First-principles data

Within r2SCAN+rVV10, GdInBr6 [C2] is found to have a VBM offset between the two spin channels of 0.05 eV and an opposite-spin conduction band edge above the CBM of 0.04 eV.
In2USnBr8 [P-1] was studied in r2SCAN+U, where its VBM offset between the two spin channels equals 0.01 eV and its opposite-spin conduction band edge above the CBM equals 0.98 eV.
RbNpSnTe3 [P21/m] was studied in r2SCAN+rVV10, where its VBM offset between the two spin channels equals 0.56 eV and its opposite-spin conduction band edge above the CBM equals 0.01 eV.
AgAl4Se7 [Pmn21] was studied in r2SCAN+rVV10, where its VBM offset between the two spin channels equals 0.02 eV and its opposite-spin conduction band edge above the CBM equals 2.78 eV.
Within r2SCAN+U, BaBe2MnCl8 [R-3] is found to have a VBM offset between the two spin channels of 0.46 eV and an opposite-spin conduction band edge above the CBM of 0.40 eV.
Within r2SCAN+rVV10, Rb2Pu2TiSe6 [C2/m] is found to have a VBM offset between the two spin channels of 1.24 eV and an opposite-spin conduction band edge above the CBM of 0.34 eV.
LiCe2AgO2Te2 [P-4m2] was studied in r²SCAN, where its VBM offset between the two spin channels equals 0.92 eV and its opposite-spin conduction band edge above the CBM equals 0.60 eV.
U2NpN6 [C2/m] was studied in r²SCAN, where its VBM offset between the two spin channels equals 0.57 eV and its opposite-spin conduction band edge above the CBM equals 0.37 eV.
Within r²SCAN, K2PaNpN4 [P2/m] is found to have a VBM offset between the two spin channels of 0.52 eV and an opposite-spin conduction band edge above the CBM of 0.36 eV.
Within r2SCAN+U+rVV10, CH2CoO3 [R-3] is found to have a VBM offset between the two spin channels of 0.02 eV and an opposite-spin conduction band edge above the CBM of 0.04 eV.
KRuCl4 [P-1] was studied in r2SCAN+rVV10, where its VBM offset between the two spin channels equals 0.31 eV and its opposite-spin conduction band edge above the CBM equals 1.37 eV.
Within r2SCAN+U, Ac3FeO6 [Cmc21] is found to have a VBM offset between the two spin channels of 0.37 eV and an opposite-spin conduction band edge above the CBM of 0.50 eV.
Ba6Co25S27 [P-1] was studied in r²SCAN, where its VBM offset between the two spin channels equals 0.06 eV and its opposite-spin conduction band edge above the CBM equals 0.04 eV.
Within r2SCAN+U, K4CuV5O15Cl [P4] is found to have a VBM offset between the two spin channels of 0.35 eV and an opposite-spin conduction band edge above the CBM of 0.01 eV.
C12H12CuN2O8 [P-1] was studied in r2SCAN+rVV10, where its VBM offset between the two spin channels equals 0.34 eV and its opposite-spin conduction band edge above the CBM equals 0.67 eV.
AgOsCl2F6 [Cmmm] was studied in r2SCAN+rVV10, where its VBM offset between the two spin channels equals 0.24 eV and its opposite-spin conduction band edge above the CBM equals 0.92 eV.
Within r2SCAN+U, KCeCu2F8 [I422] is found to have a VBM offset between the two spin channels of 2.12 eV and an opposite-spin conduction band edge above the CBM of 2.47 eV.
Am(BH4)2 [Fdd2] was studied in r²SCAN, where its VBM offset between the two spin channels equals 4.48 eV and its opposite-spin conduction band edge above the CBM equals 0.64 eV.
Na2U3S8 [C2/m] was studied in r2SCAN+rVV10, where its VBM offset between the two spin channels equals 0.86 eV and its opposite-spin conduction band edge above the CBM equals 0.28 eV.